Formula; Space group; Case; Method; Electronic heat capacity coefficient γ [mJ/(mol K²)]
CoCuPt₂; #47; -; PBEsol+DMFT; 50.80
CoNi₂Sn; #216; -; PBEsol+DMFT; 10.332
P₄V₃W; #6; -; PBEsol+DMFT; 10.616
Co₃Cr; #194; (0001) facet, 3.9 Å thin film; PBEsol+DMFT; 36.856